Crystal  Space group  System  measured  Theory  Remark  Result
Pt4SnSi  R-3m  -  -  r2SCAN meta-GGA  -  DOS at the Fermi level 0.18 per eV per atom
orthorhombic Ru  #42  -  -  r2SCAN meta-GGA  -  DOS at the Fermi level 0.73 per eV per atom
K5Tl(CO3)Se3  P-1  -  -  r2SCAN meta-GGA  -  enthalpy of formation -1.47 eV/atom
monoclinic Cs2VCl4F2  #12  -  -  r2SCAN+U+rVV10  -  mean Bader basin volume V_Bader of Cs 35.3 Å3; mean Bader basin volume V_Bader of V 7.7 Å3; mean Bader basin volume V_Bader of Cl 30.0 Å3; mean Bader basin volume V_Bader of F 16.3 Å3
NiWO4  P21/c  -  -  r2SCAN+U  -  distance to the convex hull 88 meV per atom; density 7.77 g/cm^3
tetragonal NaAgAl2S4  #82  biaxially strained by -1% in the (001) plane  -  DFT (PBEsol)  -  lowest zone-center optical phonon frequency (negative if imaginary) 55.26 1/cm
Cs2TiF7  C2/c  -  -  r2SCAN meta-GGA  -  distance to the convex hull 91 meV per atom; crystal binding energy relative to isolated atoms 4.33 eV/atom; density 4.05 g/cm^3
orthorhombic FeGaO3  #33  -  band gap 2.7 eV (approximate value, photocatalyst powder)  r2SCAN+U  -  computed band-gap energy 2.61 eV
orthorhombic Sr4Au3Ge  #25  -  -  r2SCAN meta-GGA  -  mean Bader basin volume V_Bader of Sr 21.2 Å3; mean Bader basin volume V_Bader of Au 37.9 Å3; mean Bader basin volume V_Bader of Ge 37.3 Å3
NaGdFeH6  F-43m  -  -  r2SCAN meta-GGA  -  total magnetic moment per atom 0.78 μ_B/atom
rhombohedral Ti2InN  #160  -  -  r2SCAN meta-GGA  -  basal-plane resistivity scaling figure of merit (ρ0λ) 14.86 10⁻¹⁶ Ω m²; bulk resistivity × MFP, c direction 19.72 10⁻¹⁶ Ω m²
rhombohedral RbZn3(CO3)4  #155  -  -  r2SCAN meta-GGA  -  Zn 3d PDOS at EF (states/eV/Zn atom) 0.11; C 2p PDOS at EF (states/eV/C atom) 0.002; O 2p PDOS at EF (states/eV/O atom) 0.45
La2Cu3AuSn4  P-4m2  -  -  r2SCAN meta-GGA  -  R(450 nm) 53 %; R(550 nm) 55 %; R(633 nm) 55 %; R(650 nm) 55 %
monoclinic ScPd4Cu  #12  -  -  r2SCAN meta-GGA  -  3d-projected electron count per Sc site in the occupied bands 1.7; Sc 3d-band center vs. EF (occupied states) -2.74 eV; 4d-projected electron count per Pd site in the occupied bands 9.4; Pd 4d-band center vs. EF (occupied states) -2.75 eV; 3d-projected electron count per Cu site in the occupied bands 9.7; Cu 3d-band center vs. EF (occupied states) -2.44 eV
orthorhombic YSi3N5  #19  -  -  r2SCAN meta-GGA  signs depend on the cell's orientation  piezo constant e14 1.16 C/m²; piezo constant e25 0.66 C/m²; piezo constant e36 0.32 C/m²
C14H28N2O12Zn  P-1  -  -  r2SCAN+rVV10  -  pressure derivative of the band gap 1.8 meV/GPa; computed V(dE_g/dV) -0.03 eV; computed dE_g^dir/d ln V -0.36 eV; modulus of hydrostatic compression 18.2 GPa
hexagonal Ti2CuAg3  #187  biaxially strained by +1.5% in the (11-20) plane  -  HSE03  -  computed band-gap energy 0.00 eV
Ba2Pd4GaSn  P-3m1  -  -  r2SCAN meta-GGA  -  shear modulus μ 20.9 GPa; Young modulus 56.1 GPa; ν 0.34; density 7.39 g/cm^3; modulus of hydrostatic compression 57.3 GPa; universal anisotropy factor AU 1.2
tetragonal CaZrO3  #127  -  CaZrO3 (orthorhombic perovskite, Pnma): refractive index 2.05 (at 589 nm, least principal value)  TASK  -  strong optical absorption onset E_onset at 10 μm⁻¹ 5.503 eV; reflectance at 589 nm 10.36 %; refractive index at 589 nm 1.949; optical constant k at λ = 589 nm 0.000; refractive index at 193 nm 2.528; optical constant k at λ = 193 nm 0.534
monoclinic Ba8AgAu2  #12  -  -  r2SCAN meta-GGA  -  net μ_spin (SOC) 0.31 μB per formula unit
rhombohedral CaY2Ir9  #166  -  -  r2SCAN meta-GGA  -  Ca 3d PDOS at EF (states/eV/Ca atom) 0.24; Y 4d PDOS at EF (states/eV/Y atom) 0.24; Ir 5d PDOS at EF (states/eV/Ir atom) 0.98
monoclinic NiRh6Zn  #12  -  -  r2SCAN meta-GGA  -  shear modulus μ 117 GPa; Young modulus 302 GPa; ν 0.30; density 11.5 g/cm^3; modulus of hydrostatic compression 246 GPa; universal anisotropy factor AU 0.50
rhombohedral KPO2NH  #148  evaluated at temperature T = 300 K  -  r2SCAN meta-GGA  -  a-axis phonon thermal conductivity κph 0.83 W/m-K; lattice contribution to the b-axis thermal conductivity 0.83 W/m-K; phonon thermal conductivity parallel to c 1.0 W/m-K
YbYAgS3  C2/m  -  -  r2SCAN meta-GGA  -  CIE 1976 lightness 54; redness (a*) 0.00; yellowness (b*) -6; CIELAB chroma C* 6